DFT results

r2SCAN+U+rVV10 gives K2TiHF7 [P21/m] (remark: or more) an electron mass in the lightest direction of 50.00 mₑ, an electron mass in the heaviest direction of 50 mₑ and a hole mass in the heaviest direction of 50 mₑ.